Task: estimate the r2SCAN+rVV10 result for KTlBaCl6 [P-31c].
Answer: mean atoms-in-molecules (AIM) charge on K 0.87 e, mean atoms-in-molecules (AIM) charge on Tl 1.41 e, mean atoms-in-molecules (AIM) charge on Ba 1.64 e and mean atoms-in-molecules (AIM) charge on Cl -0.65 e